Calculated properties

cubic Cs3TlF4 (Pm-3m, #221) | r2SCAN+rVV10 | cell volume V (Z = 1) 200.2 Å³
cubic Ag3VSe4 (P-43m, #215) | GGA-PBEsol | cell volume V (8 atoms) 220.2 Å³
IrBiTe (P213) | PET-MAD-S 1.6 (machine-learned potential) | cell volume V (12 atoms) 284.5 Å³
orthorhombic MnFe2B4 (Immm, #71) | r²SCAN | cell volume V 111.2 Å³ | number of atoms in the cell 14 | volume per atom 7.940 Å³
cubic Mg3Bi2 (Pn-3m, #224) | PET-OMAD-S (machine-learned potential) | cell volume V (10 atoms) 309.6 Å³
tetragonal HfTaCoSi2 (I-4m2, #119) | GGA-PBEsol | cell volume V 153.5 Å³ | number of formula units Z 2
orthorhombic Cs2CdSe2 (Ibam, #72) | SevenNet-0+D3(BJ) (machine-learned potential) | cell volume V 765.1 Å³ | number of formula units Z 4 | volume per atom 38.25 Å³
triclinic In6Ga2NAs7 (P1, #1) | r²SCAN | cell volume V (16 atoms) 369.7 Å³